monoclinic Mg8NiGa2 [C2/m] was studied in DFT-r2SCAN, where its interband ε2 (3 eV) equals 11 and its interband ε2 (5 eV) equals 2.1.
Within DFT-r2SCAN, tetragonal La2Au4ZnAl3 [P-4m2] is found to have a mean Bader charge (La) of 1.62 e, a mean Bader charge (Au) of -2.04 e, a mean Bader charge (Zn) of 0.22 e and a mean Bader charge (Al) of 1.57 e.
CrGeON [Pmc21] was studied in DFT-r2SCAN, where its electron density of states mass equals 3.1 m_e, its effective density of conduction states at 300 K equals 1.4e+20 per cm³, its distance to the next conduction band of its spin equals 0.00 eV, its hole mass equals 2.4 m_e, its hole density of states mass equals 9.3 m_e and its effective density of valence states at 300 K equals 7.1e+20 per cm³.
CsK2AgBr4 [Cmcm] was studied in r²SCAN+rVV10, where its field gradient Vzz (Cs) equals -0.42 ×10²¹ V/m², its field gradient's asymmetry (Cs) equals 0.18, its quadrupole coupling size (Cs) equals 0.035 MHz, its highest NQR line (Cs) equals 0.008 MHz, its field gradient Vzz (K) equals 0.60 ×10²¹ V/m² and its field gradient's asymmetry (K) equals 0.20.
SrPaO2N [I4/mcm] was studied in DFT-r2SCAN, where its hole mass (in the ab plane) equals 4.0 m_e and its hole mass (along c) equals 0.38 m_e.
An Al substitutional on Zn in rhombohedral ordered Cd0.8Zn0.2Se [R3m] (Δμ at the growth limit of lowest defect ΔH_f) was studied in r²SCAN+rVV10 with HSE06 band edges, where its formation energy with Fermi level at valence band top (charge +1) equals -1.22 eV and its formation energy with Fermi level at valence band top (charge 0) equals 0.33 eV.
ferruccite (sodium tetrafluoroborate) [Cmcm] was studied in DFT-r2SCAN, where its calculated band gap equals 9.1 eV.
LaPt5 [R3m] was studied in rVV10, where its density of states within about 0.4 eV of the Fermi level equals 0.942 states/eV per atom.
Within DFT-r2SCAN, orthorhombic TiCu2Au [Pmmn] (remark: the magnetic order is undecided) is found to have a largest atomic moment of 0.18 μB, a magnetisation of 0.00 T, a size of the spin polarisation at Fermi level of 0.00 % and a lead of parallel spins over the best other order of -2 meV per magnetic atom.
Within DFT-r2SCAN, orthorhombic GaSn [Cmcm] is found to have a field gradient Vzz (Ga) of -2.32 ×10²¹ V/m², a field gradient's asymmetry (Ga) of 0.13, a quadrupole coupling size (Ga) of 9.59 MHz, a highest NQR line (Ga) of 4.81 MHz, a field gradient Vzz (Sn) of 8.94 ×10²¹ V/m² and a field gradient's asymmetry (Sn) of 0.44.
Within DFT-PBEsol, the (01-15) rhombohedral Nb2V3Ge surface [R-3m] is found to have a work function of 4.2 eV.
Within DFT-r2SCAN, rhombohedral Sr4HfO6 [R-3c] is found to have an energy above hull of 66 meV/atom, a cohesive energy of 6.00 eV/atom, a density of 6.02 g/cm³ and a formation energy with spin-orbit coupling of -3.216 eV/atom.